| Crystal | Space group | Theory | Result |
|---|---|---|---|
| Na2HI | No. 123 | PBEsol | volume of the conventional unit cell (4 atoms) 108.1 Å³ |
| ZrMo2N4 | P-31m | r2SCAN | volume of the conventional unit cell (Z = 3) 238.8 Å³ |